[r²SCAN] ZrTi4Mo in P-3m1: total magnetic moment per formula unit = 0.00 μB
[HSEsol] Li2ErCuBr6 in C2 (remark: 4f moments left out): magnetic moment = 0.00 μB per formula unit
[r²SCAN] GdScO2 in R-3m (remark: other calculations of this phase find no net moment): magnetic moment = 7.00 μB per formula unit
[r²SCAN] NdPtGa3 in I-4m2 (remark: 4f moments left out): total spin moment per formula unit = 0.00 μB
[r2SCAN+U] K4UTa3O12 in Im-3m: magnetic moment = 0.00 μB per formula unit
[r²SCAN] CeCo2Ni2Si in Cmmm: net magnetisation = 0.00 μB per formula unit
[r2SCAN+U] Fe4Mo3O13 in P1: magnetic moment per formula unit = 0.00 μB
[r²SCAN] Ca5La in P-62m: net magnetisation = 0.00 μB per formula unit
[PBEsol+SOC] CuFe2Si in Fm-3m (remark: another spin order may be lower): magnetic moment = 2.40 μB/formula unit
[r2SCAN+U] NiGa(BO3)2 in P-1: total magnetic moment per formula unit = 0.00 Bohr magnetons
[r2SCAN+rVV10] CsTl2CuBr5 in I4/mcm: magnetic moment = 0.00 μB/formula unit
[r²SCAN] Li6BaPt6 in Immm: magnetic moment per formula unit = 0.00 μB
[HSE] Sr4As2O in I4/mmm: magnetic moment = 0.00 μB per formula unit
[r2SCAN+rVV10] Sb4Te3Se3 in Cm: net magnetisation = 0.00 μB per formula unit
[r²SCAN] Ti6HgTl in Pm-3: net magnetic moment = 0.00 μB/formula unit
[r²SCAN] GaVO4 in P-1: net magnetisation = 0.00 μB per formula unit
[r2SCAN+U] Ca2CuMoO6 in P-1: magnetic moment per formula unit = 0.00 μB
[r²SCAN] BaAcH4 in P4/mmm (remark: the magnetic order is undecided): net magnetic moment = 0.29 μB/formula unit
[r2SCANh] Sr12PdSn5O24 in P-1: total spin moment = 0.00 μB/formula unit
[r²SCAN] V5SiC2 in I4/mcm: magnetic moment = 0.00 μB per formula unit
[r2SCAN+rVV10] NaBi5Re2O16 in P-1: magnetic moment per formula unit = 0.00 μB
[r²SCAN] La4NiAg in F-43m: net magnetic moment = 0.00 μB/formula unit
[r²SCAN] Fe3Ni4Sb4 in P-43m: net magnetic moment = 11.9 μB/formula unit
[r²SCAN] Co4TlAs12 in Im-3: total spin moment = 0.00 μB/formula unit
[r²SCAN] NaInSnO4 in Pmc21: magnetic moment = 0.00 μB per formula unit
[r2SCAN+rVV10] KLiMn3O6 in C2 (remark: another spin order may be lower): magnetic moment = 5.00 μB/formula unit
[r²SCAN] PtBi2 in P31m: total spin moment per formula unit = 0.00 μB
[r²SCAN] Sc5Sb3N in P63/mcm: net magnetic moment = 0.88 μB/formula unit
[PBE+D3] kagome Fe3Sn2 in R-3m: total magnetic moment = 6.09 μB per formula unit
[r2SCAN+U+rVV10] LiMnRhO4 in Imma (remark: the magnetic order is undecided): total magnetic moment = 3.00 μB per formula unit
[r²SCAN] YMn3Au2 in P6/mmm (remark: the magnetic order is undecided): total magnetic moment per formula unit = 4.10 Bohr magnetons
[r2SCAN+rVV10] CuAlTeSe in Cc: net moment = 0.00 μB/formula unit